First-principles data

the cesium cerium yttrium telluride Cs3CeY2Te6 in C2/m was studied in DFT-HSE06, where its calculated Eg^dir equals 2.59 eV.
Within OFR2, NbMoRuPt in Pmmm is found to have a D(E) averaged from about 0.2 eV below to about 0.2 eV above EF of 0.739 states/eV per atom and a ⟨vF⟩ of 5.761 10⁵ m/s.